Li2KPS4 [No. 121] by r2SCAN meta-GGA -> stiffness coefficient c11 61.3 GPa, stiffness coefficient c12 26.5 GPa, stiffness coefficient c13 19.6 GPa, stiffness coefficient c33 39.1 GPa, stiffness coefficient c44 18.5 GPa, stiffness coefficient c66 24.5 GPa
Rh3La4Ge [No. 25] by r2SCAN meta-GGA -> stiffness coefficient c44 35.3 GPa, stiffness coefficient c55 13.1 GPa, stiffness coefficient c66 16.6 GPa